Calculations on orthorhombic W3VS4Se4 [Imm2, No. 44] with rVV10 yield a unit cell volume of 476.5 Å³, a number of formula units Z of 2 and a volume per atom of 19.86 Å³.
Calculations on tetragonal AlInP2 [P-4m2, No. 115] with MACE-MPA-0 (machine-learned potential) yield a unit cell volume of 93.95 Å³, a number of formula units Z of 1 and a volume per atom of 23.49 Å³.